Computed values

Crystal & Symmetry & System & Theory & Result \\
\hline
Nb$_{5}$Pd$_{4}$P$_{4}$ & I4/m & - & r2SCAN & energy of formation -0.8 eV/atom \\
Sc$_{5}$Ti$_{3}$N$_{8}$(0001) surface & R$\bar{3}$m & terminated by a half layer of Sc, with 4 N beneath & r2SCAN & mean surface energy 3.20 J/m²; mean tensile surface stress averaged over directions 0.6 N/m \\